First-principles data

1. Ir2CuZn (P4mm, No. 99): LDA (remark: doubtful: it relaxed to a cell whose proportions differ from the given one's by over 8%) density of states within about 0.2 eV of the Fermi level 0.852 states/eV per atom, mean Fermi velocity 3.337 10⁵ m/s
2. V2Co3 (I4/mmm, No. 139): LDA density of states within about 0.2 eV of the Fermi level 1.069 states/eV per atom, spin polarisation near the Fermi level -18.87 %, largest spin moment on one atom 0.910 μB
3. Ni3Te4 (R-3m, No. 166), lattice fixed to that of Ni3Se4: vdW-DF2 density of states within about 0.2 eV of the Fermi level 0.525 states/eV per atom
4. Ba5Ca (Amm2, No. 38), (0 1 0) surface plane, 8.5 Å thin film: r²SCAN density of states within about 0.2 eV of the Fermi level 1.593 states/eV per atom
5. AuMg5Ga4 (R-3m, No. 166): SG4 density of states within about 0.2 eV of the Fermi level 0.387 states/eV per atom
6. Pd3Au2AgSn6 (C2/m, No. 12), (1 0 0) surface plane, 13.2 Å thin film: PBEsol (remark: doubtful) density of states within about 0.2 eV of the Fermi level 0.368 states/eV per atom
7. Ag3CeBi2 (P-3m1, No. 164): PBEsol density of states within about 0.2 eV of the Fermi level 1.723 states/eV per atom, spin polarisation near the Fermi level 92.48 %, largest spin moment on one atom 0.896 μB
8. Nb4W (I4/m), +1.5% biaxial strain in the (001) plane, other dimensions held: rev-vdW-DF2 density of states within about 0.2 eV of the Fermi level 1.207 states/eV per atom, energy relative to the unstrained cell 10.87 meV/atom, mean in-plane stress, positive in tension 6.068 GPa
9. LaPd2Ga (R-3m, No. 166), lattice fixed to that of LaPd2Sn: HSE06 density of states within about 0.2 eV of the Fermi level 0.448 states/eV per atom, mean Fermi velocity 6.687 10⁵ m/s
10. CaMg2Ag3 (P4/mmm, No. 123): LDA density of states within about 0.2 eV of the Fermi level 0.393 states/eV per atom
11. Ti (P6/mmm), +1.5% uniaxial strain along [0001], other dimensions held: optB88-vdW density of states within about 0.2 eV of the Fermi level 1.074 states/eV per atom, mean Fermi velocity 2.263 10⁵ m/s, energy relative to the unstrained cell 2.651 meV/atom, uniaxial stress, positive in tension 3.512 GPa
12. cubic perovskite BaNbO3 (Pm-3m, No. 221), P = 10 GPa: SCAN density of states within about 0.2 eV of the Fermi level 0.234 states/eV per atom
13. TiMoN (P4/mmm, No. 123): LDA density of states within about 0.2 eV of the Fermi level 0.819 states/eV per atom, mean Fermi velocity 3.923 10⁵ m/s
14. TaPt2Pd (Pmmn, No. 59), (001)-plane biaxial strain: +1.6%: HSE06 density of states within about 0.2 eV of the Fermi level 0.311 states/eV per atom
15. RhCu2Al4 (R-3m, No. 166): r2SCAN+SOC density of states within about 0.2 eV of the Fermi level 0.419 states/eV per atom
16. Ba2DyBiO6 (Fm-3m), at 6 GPa: PBEsol (remark: doubtful: the average over energy may be far from the value at the Fermi level itself, and can even change the other way) density of states within about 0.2 eV of the Fermi level 0.353 states/eV per atom